DFT results

With DFT (r2SCAN), we obtain for Al2Ir2NiZr3Mg in Amm2, orthorhombic a unit cell volume (Z = 2) of 310.5 Å³.

With DFT (r2SCAN), we obtain for CuAgF3 in Pnma, orthorhombic a unit cell volume of 249.4 Å³ and a number of atoms in the cell of 20.

Calculations on tetragonal barium titanate with optB88-vdW yield a unit cell volume (5 atoms) of 66.85 Å³.

Calculations on AgPt3 in P4/mmm, tetragonal with DFT-PBEsol yield a unit cell volume of 61.53 Å³ and a number of formula units Z of 1.

With PET-MAD-S 1.6 (machine-learned potential), we obtain for Nb4VGe in Amm2 a unit cell volume (12 atoms) of 201.0 Å³.

Calculations on EuGe3 in P6_3/mmc, hexagonal with DFT (r2SCAN) yield a unit cell volume (Z = 2) of 173.9 Å³.

With TPSS, we obtain for Zn2RuY3 in P4/mmm, tetragonal a unit cell volume of 127.3 Å³ and a number of atoms in the cell of 6.

With r2SCAN+U, we obtain for W2La5O12 in C2/m, monoclinic a unit cell volume of 583.7 Å³ and a number of formula units Z of 2.

With DFT-PBEsol, we obtain for Nb2HfCN2 in C2, monoclinic a unit cell volume (12 atoms) of 132.1 Å³.

With DFT-PBEsol, we obtain for LaPt2Al2B in P4/mmm a unit cell volume (Z = 1) of 103.5 Å³ and a volume per atom of 17.25 Å³.

Calculations on Ru2N in R-3m, rhombohedral with DFT-PBE yield a unit cell volume (hexagonal axes) of 100.6 Å³ and a number of atoms in the cell of 9.

With vdW-DF-C09, we obtain for LaSeCl in Pmmn, orthorhombic a unit cell volume (6 atoms) of 172.3 Å³ and a volume per atom of 28.72 Å³.